DFT-PBEsol gives Mn3Si (space group Pm-3m) (on the lattice of Mn3Ge) a C12 of 175.8 GPa, a C44 of 136.3 GPa, a largest atomic spin magnetic moment of 1.659 μ_B, a VRH Poisson's ratio of 0.347, a longitudinal sound speed in the polycrystalline material of 6.303 km s⁻¹ and a transverse acoustic velocity vT in polycrystalline form of 3.054 km s⁻¹. In the lab, unstrained Mn3Si (Heusler type, Fm-3m) shows an ordered moment of 0.2 μB (for Mn, Mn II site, approximate).
DFT-PBEsol predicts that the Co-Ru-Al compound CoRuAl (space group I4mm) has a C12 of 147.4 GPa, a C13 of 183.7 GPa, a C33 of 268.4 GPa, a C44 of 161.8 GPa, a largest atomic spin magnetic moment of 1.357 μ_B and a magnetocrystalline anisotropy energy (positive for an easy axis) of 0.212 meV/atom.